Calculated properties

Formula; Symmetry; System; Theory; Cubic anharmonic force as a percentage of the harmonic force at classical thermal displacements; % of heat-carrying phonon scattering from 4ph processes; Coherence contribution to lattice thermal conductivity in percent
Nd2MoO4(SeO3)2; P-1; at 600 K; r²SCAN; 21; 17; 30